Crystal; Symmetry; System; Method; Result
rock-salt gallium telluride; -; -2% uniaxial strain parallel to [111]; r2SCAN; "density of states within about 0.2 eV of the Fermi level 0.392 states/eV per atom; mean Fermi velocity 11.44 10⁵ m/s; energy relative to the unstrained cell 1.596 meV/atom; uniaxial stress, positive in tension -1.169 GPa"
CoNi3Cu2; P3m1; -; mBEEF; "density of states within about 0.2 eV of the Fermi level 0.819 states/eV per atom; spin polarisation near the Fermi level -64.08 %; largest spin moment on one atom 1.893 μB"